Computed values

ScZr6TiB16 [P6/mmm] by r²SCAN -> unit cell volume 241.0 Å³, number of atoms in the cell 24
RuZrBa₂O₆ [C2/m, #12] by MACE-MPA-0 (machine-learned potential) -> unit cell volume (20 atoms) 293.5 Å³